compound; space group; method; mean atomic volume at T = 300 K from the PBEsol functional with lattice vibrations [Å³/atom]
Sc2WAl3; R-3m, #166; PBEsol, at 300 K with vibrations; 17.91